Simulation summary

With r²SCAN, we obtain for Be at the Al position neighboring C at the As position in zincblende AlAs a trap level Et − Ev (−/2−) of 0.32 eV.
With r2SCAN+rVV10 with HSE06 band edges, we obtain for a H vacancy in C10H12La2O16 (space group P2_1/c) (position 4e, fractional coordinates 0.3, 0.72, 0.01, with the crystal's decomposition phases as atomic reservoirs) a ΔEf(q = +1) with the Fermi energy at the VBM of -0.35 eV, a ΔEf(q = 0) with the Fermi energy at the VBM of 1.14 eV and a ΔEf(q = -1) with the Fermi energy at the VBM of 4.83 eV.
With r2SCAN+rVV10, we obtain for TaCo2As3 (space group P-6m2) a net magnetization of 0.00 μ_B/atom.
With r2SCAN+rVV10 with HSE06 band edges, we obtain for a S vacancy in Ge1 S3 Sn1 (space group P2_1/c) (crystallographic site 4e at (0.05, 0.68, 0.92), synthesis conditions most favoring the defect) (remark: further charges may be stable) a ΔEf(q = 0) with the Fermi energy at the VBM of 0.64 eV.
With r2SCAN+rVV10, we obtain for Ba2 Hf1 S4 (space group P2_1/m) a theoretical band gap Eg of 2.86 eV.
Calculations on Ca2 Cl8 Pu1 Rb1 (space group P2/m) with HSE yield a theoretical band gap Eg of 3.62 eV.
Calculations on Na2Pb3Te4 (space group C2/m) with r2SCAN shifted to the HSE06 gap with spin–orbit coupling yield a n (λ = 589 nm, E at 60° to c) of 3.55, an index of refraction for b-polarized light (589 nm) of 4.48 and a n(589 nm) at 22° from the a axis of 4.98.
Calculations on C28H32MnN10O8 (space group P-1) with r2SCAN+rVV10 yield a volume magnetization μ0M of 0.079 T.
With r²SCAN, we obtain for the largely disordered WY–amorphous HfO2 interface, with 7 O/nm² at the interface (remark: a learned potential made the glass; this method failed its lab check) an effective work function (EWF) of 3.272 eV.
With DD-RSH-CAM with spin-orbit coupling, we obtain for Al1 Ga1 N2 (space group P3m1) a theoretical band gap Eg of 4.86 eV.
With r2SCAN+U, we obtain for B2 Ba2 Mn1 O6 (space group C2/m) a density of states effective mass for electrons of 1.0 m0, a NC (300 K) of 2.7e+19 cm⁻³, an energy difference from the first conduction band to the next with the same spin of 0.04 eV, a hole effective mass mh* of 20 m0, a hole DOS effective mass of 13 m0 and an effective valence band density of states (300 K) of 1.2e+21 cm⁻³.
With r2SCAN+U+rVV10, we obtain for Cu1 Mn3 O8 (space group R-3m) a calculated density of 4.76 g/cm^3.
Calculations on BaCrAsO6 (space group P312) with r2SCAN+U yield a K/G of 2.42, a longitudinal acoustic velocity of 5.90 km/s, a transverse acoustic velocity of 3.05 km/s, an average sound velocity of 3.41 km/s, a Debye temperature of 425 K and a minimum lattice thermal conductivity of 1.2 W/m-K.
Calculations on Ga1 La3 Se6 (space group Cmc2_1) with r2SCAN+rVV10 yield a mean Bader charge on lanthanum atoms of 1.87 e, a mean Bader charge on gallium atoms of 1.09 e and a mean Bader charge on selenium atoms of -1.11 e.
Calculations on MnRhCoGe (space group F-43m) (+2% uniaxial strain along [111]) with GGA-PBEsol yield an atomic volume of 12.6 Å^3/atom.
With r²SCAN, we obtain for Ga1 Mn1 Rh1 (space group P6_3/mmc) an atomic volume of 14.2 Å^3/atom.
With r²SCAN, we obtain for Ge1 O8 P2 Sr1 (space group C2/m) a zz component of the Sr electric-field-gradient tensor in its principal axis system of -7.85 ×10²¹ V/m², an EFG asymmetry parameter η at the Sr site of 0.22, an absolute value of the nuclear quadrupole coupling constant of strontium of 57.9 MHz, a highest NQR transition frequency for Sr of 9.61 MHz, a zz component of the Ge electric-field-gradient tensor in its principal axis system of -3.81 ×10²¹ V/m² and an EFG asymmetry parameter η at the Ge site of 0.32.
With r²SCAN, we obtain for Au1 Pd6 Zr1 (space group P4/mmm) a 4d-projected local density of states at the Fermi level per eV per zirconium atom of 0.26, a 4d-projected local density of states at the Fermi level per eV per palladium atom of 0.52 and a 5d-projected local density of states at the Fermi level per eV per gold atom of 0.16.
Calculations on electron carriers in B1 H1 O4 Zn2 (space group P2_1) with HSE06 with spin–orbit coupling yield a thermoelectric power (TEP) at 600 K with doping of 1e+18 per cubic centimetre of -488 μV/K, a thermoelectric power (TEP) at 600 K with doping of 1e+19 per cubic centimetre of -293 μV/K and a thermoelectric power (TEP) at 600 K with doping of 1e+20 per cubic centimetre of -121 μV/K.
With r²SCAN, we obtain for Ni1 Pt1 Rh1 W1 (space group I-4m2) a resistivity–mean free path product in the basal plane of 11.47 10⁻¹⁶ Ω m² and a ρ0λ along c of 8.505 10⁻¹⁶ Ω m².
Calculations on Cu1 S4 Sb2 (space group Fd-3m) with r²SCAN yield a 3d-projected local density of states at the Fermi level per eV per copper atom of 0.21, a 5s-projected local density of states at the Fermi level per eV per antimony atom of 0.20, a 5p-projected local density of states at the Fermi level per eV per antimony atom of 0.029 and a 3p-projected local density of states at the Fermi level per eV per sulfur atom of 0.36.
With r²SCAN, we obtain for a neutral O vacancy in Ir2 K6 O9 (space group P2_1/c) a change in total cell magnetization due to one vacancy of 0.00 μ_B.
Calculations on the (111) surface of Hf4AlSi (space group I422) with r2SCAN+rVV10 yield a surface energy σ of 2.48 J m⁻².
With r2SCAN+rVV10, we obtain for C5H2N2O6U (space group C2/c) an E_f of -1.20 eV/atom.